We ran PBEsol with the coupling to phonons on Th$_{3}$PaC$_{4}$ [Cmmm, no. 65] and found that its Sommerfeld constant γ is 24.41 mJ/(mol K²). When Th$_{3}$Hg$_{2}$C [Pmmn, no. 59] is calculated with PBEsol with the coupling to phonons, the Sommerfeld constant γ is 12.21 mJ/(mol K²).